DFT results

Compound	Symmetry	Case	Method	Remark	Result
In2GeS4	C2/m, #12	holes	HSE06 + SOC	-	thermopower at 900 K for a doping level of 1e+18 cm⁻³ 660 μV K⁻¹; thermopower at 900 K for a doping level of 1e+19 cm⁻³ 482 μV K⁻¹; thermopower at 900 K for a doping level of 1e+20 cm⁻³ 287 μV K⁻¹; thermopower at 900 K for a doping level of 1e+21 cm⁻³ 114 μV K⁻¹
ThBiSb	P4/nmm, #129	-	vdW-DF-cx	-	ρ_calc 10.43 g/cc; decomposition energy ΔEd (compound minus competing phases) 45 meV/atom; N(EF) 0.43 per eV per atom
B1 CsCl	-	-	r2SCAN+rVV10	-	√⟨u²⟩ per Cartesian component for Cs at 0 K 0.053 angstrom; √⟨u²⟩ per Cartesian component for Cl at 0 K 0.072 angstrom
monolayer WS2 in contact with Au(111)	-	-	r2SCAN+rVV10	-	work of separation without relaxation 0.584 J/m^2; interfacial spacing 2.914 angstrom; work function Φ of the contact 5.280 eV; E_vac(with sheet) − E_vac(without sheet) -0.636 eV
CrMnIr6	P4/mmm, #123	-	DFT (r2SCAN)	-	N(EF) with SOC 0.76 per eV per atom; cohesive energy with SOC 5.88 eV per atom
BeP2	C2/c	-	DFT (r2SCAN)	-	⟨V_Bader⟩(Be) 2.2 Å^3; ⟨V_Bader⟩(P) 22.6 Å^3
MgC2	P42/mnm, #136	+1.6% biaxial strain in the (110) plane	sX-LDA	-	calculated energy gap 3.5 eV
Ti2AgAl	P4/mmm, #123	-	DFT (r2SCAN)	-	electric field gradient Vzz at Al -2.33 ×10²¹ V/m²; (Vxx − Vyy)/Vzz at the Al site 0.00; magnitude of e²qQ/h at the Al site 8.25 MHz; max. NQR freq. (Al) 2.47 MHz
MgFeGaO4	Imma, #74	-	r2SCAN+U shifted to the HSE06 gap	-	direct optical absorption onset E_onset at 1 μm⁻¹ 3.93 eV; calculated onset energy in excess of the band gap Eg 0.80 eV; direct optical absorption onset E_onset at 10 μm⁻¹ 4.27 eV; coefficient of direct absorption for 589 nm light 0.00 per μm; ideal solar cell efficiency for a 0.5 μm thick absorber with direct absorption only 0.4 %
PtSiS	R3m	temperature: 300, mass of: Pt, mass: 60.0	Boltzmann equation in r2SCAN+D4, with Pt's mass set to 60	-	wave-like tunneling fraction of the lattice thermal conductivity at 300 K from the Boltzmann transport equation in r2SCAN with the mass of one element altered 0.15 %; relative weight of four-phonon processes in the scattering of heat-conducting phonons at 300 K after changing the mass of one atomic species (r2SCAN Boltzmann transport) 3.8 %; phonon mean free path at 50% cumulative lattice thermal conductivity at 300 K (BTE, r2SCAN, one element's mass changed) 109.4 nm; a-axis lattice thermal conductivity κ_lat at 300 K with mass substitution on one element (r2SCAN, phonon BTE) 67.31 W m⁻¹ K⁻¹; b-direction κph at 300 K from the Peierls–Boltzmann equation at the r²SCAN level, with one element assigned a different atomic mass 67.31 W m⁻¹ K⁻¹; r²SCAN Boltzmann transport lattice thermal conductivity κ_lat along c at 300 K with an artificial mass for one element 47.91 W m⁻¹ K⁻¹
marcasite-type RuP2	Pnnm, #58	-	DFT (r2SCAN)	-	dν/dP of the highest-wavenumber mode 3.1 cm-1/GPa; Grüneisen parameter of the highest-frequency mode 1.21; minimum phonon Gruneisen parameter with a low-frequency cutoff of 50 cm-1 0.89; bulk modulus (K) 197 GPa
Nb2V5	P6/mmm	-	DFT (r2SCAN)	-	calculated energy gap 0.0 eV
Hf3NbBi2P2	P3m1, #156	on the lattice of Hf3ZrBi2P2	PET-OMAD-S (machine-learned potential)	-	lowest ω_opt(Γ) (< 0 if imaginary) 64.46 cm⁻¹
Y4TiSb5	Pmmn	-	r2SCAN+rVV10	-	magnetization M 0.0 μB per atom
Hf2N2Po	P21/m, #11	-	DFT (r2SCAN)	another defect is cheaper	minimum anti-site pair energy 10.20 eV
CuMnO3	P-1, #2	-	r2SCAN+U shifted to the HSE06 gap	-	calculated onset energy in excess of the band gap Eg 0.15 eV; direct optical absorption onset E_onset at 10 μm⁻¹ 2.79 eV; coefficient of direct absorption for 589 nm light 0.00 per μm; ideal solar cell efficiency for a 0.5 μm thick absorber with direct absorption only 12.2 %
NbOBr2	C2, #5	at 600 K	r2SCAN+rVV10	-	upper cut-off frequency enclosing 50% of the integrated spectral thermal conductivity κ(ω) 64 cm⁻¹; upper cut-off frequency enclosing 90% of the integrated spectral thermal conductivity κ(ω) 657 cm⁻¹
Ba2In3GaAl4	P-4m2, #115	-	DFT (r2SCAN)	-	lightness (L*) 82; CIE a* -1; CIELAB b* -3; chroma C* 3
La2Pd3Ga9	C2/c, #15	-	DFT (r2SCAN)	-	formation energy -0.7 eV per atom
Nb12PtSn3	Pmmm	-	DFT (r2SCAN)	-	Fermi-level density of states 1.06 per eV per atom
TaAg2	P6/mmm, #191	-	r2SCAN+D3(BJ)+SOC	-	density of states N(E) averaged over approximately EF ± 0.4 eV 0.332 states/eV per atom
Fr3MoS4	Pmmn, #59	-	r2SCAN+rVV10	-	shortest Mo–S distance 2.22 angstrom; shortest Fr–S distance 3.52 angstrom
Ca2ZnAl3	Cm	-	DFT (r2SCAN)	-	⟨V_Bader⟩(Ca) 14.8 Å^3; ⟨V_Bader⟩(Zn) 27.0 Å^3; ⟨V_Bader⟩(Al) 25.2 Å^3
US2O9	P-1, #2	neutral interstitial copper atom, 24-atom cell	PBEsol+U	-	net μ_spin per cell 1 μ_B; highest spin moment of any atom 1.049 μ_B
HfPt5Sb	P4/mmm, #123	-	DFT (r2SCAN)	-	(Vxx − Vyy)/Vzz at the Hf site 0.00; electric field gradient Vzz at Sb -1.22 ×10²¹ V/m²; (Vxx − Vyy)/Vzz at the Sb site 0.00
CaGa4Al2	Cmcm, #63	-	DFT (r2SCAN)	-	real relative permittivity (n² − k²) at 633 nm 7.8; optical dielectric constant (imaginary part, 633 nm) 40
ZrIr2Si2	I4/mmm, #139	-	DFT (r2SCAN)	-	reflectance (λ = 450 nm) 42 %; reflectance (λ = 550 nm) 49 %; reflectance (λ = 633 nm) 51 %; reflectance (λ = 650 nm) 51 %
NaH4I	Immm	-	r2SCAN+rVV10	-	electron band mass 0.70 m0
TaCo6Al5	Cmmm, #65	-	DFT (r2SCAN)	-	formation energy -0.5 eV per atom
melt-quenched amorphous germanium-silicon-antimony-selenium (8 at.% Ge, 5 at.% Si, 16 at.% Sb and 71 at.% Se)	-	-	a learned potential	-	volumetric mass density 4.424 g/cc; atomic density 32.190 atoms/nm³
Sr2ScMoO6	C2/m, #12	-	r2SCAN+U	-	hole effective mass along [010] 3.3 m0; mh at 2° to [001] 5.0 m0
CoPtO4	Fdd2	-	hybrid DFT (HSE06)	-	calculated energy gap 0.0 eV